Computed values

compound  space group  method  result
BaCaTi2O6  Pmm2  MACE-MPA-0 (machine-learned potential)  volume of the unit cell 131.6 Å³; number of atoms in the cell 10
rutile SnO2  P42/mnm  MACE-MPA-0+D3(BJ) (machine-learned potential)  unit cell volume (Z = 2) 73.97 Å³